Calculated properties

PBE gives TmPd4In3 (P4/mmm) a density of 10.46 g/cm³, an energy above competing phases of 16 meV/atom and a states at Fermi level of 0.43 per eV per atom. optB86b-vdW gives SnBr2 (Pnma) a density of 5.01 g/cm³ and an energy above competing phases of -277 meV/atom. As measured, it has a density of 4.923 g/cm³. r²SCAN+U predicts that La2MnSiF4 (P4/nmm) has a density of 5.83 g/cm³ and a states at Fermi level of 0.018 per eV per atom. r²SCAN+rVV10 gives NiPO4 (C2/c) a density of 4.35 g/cm³, a cohesive energy of 5.12 eV/atom and a states at Fermi level of 0.09 per eV per atom. PBE gives ordered Cd0.5Hg0.5SbS2Cl (Pmn2_1) a density of 5.042 g/cm³, a mean distance to the nearest neighbour of 2.541 Å, a lattice constant a of 4.010 Å, a lattice constant b of 9.266 Å, a lattice constant c of 13.39 Å and a mean distance from Cd to its 6 nearest neighbours of 2.736 Å. r²SCAN+U+rVV10 gives FeCl3 (Imm2) a density of 2.56 g/cm³ and an energy above competing phases of 98 meV/atom. When FeCl3 (R-3) is measured, the density is 2.898 g/cm³ (298 K). PBEsol gives BaBeSi2Te6 (P1) a density of 5.27 g/cm³. r2SCAN gives CdS2O7 (Pa-3) (spin polarization neglected) a density of 3.02 g/cm³ and a cohesive energy of 4.02 eV/atom. r2SCAN predicts that Na5Bi2H (Amm2) has a density of 3.63 g/cm³ and an energy above competing phases of 72 meV/atom. r²SCAN+rVV10 predicts that KSbTe2 (R-3m) has a density of 4.91 g/cm³, an energy above competing phases of -15 meV/atom and a cohesive energy of 2.78 eV/atom. r²SCAN+rVV10 predicts that Pb2ZrS4 (I4/mmm) has a density of 5.86 g/cm³, an energy above competing phases of 200 meV/atom and a cohesive energy of 4.47 eV/atom. PBE predicts that Nb2Mn3Ga (P63/mmc) has a density of 8.37 g/cm³, an energy above competing phases of 1 meV/atom, a cohesive energy of 4.92 eV/atom and a states at Fermi level of 0.96 per eV per atom.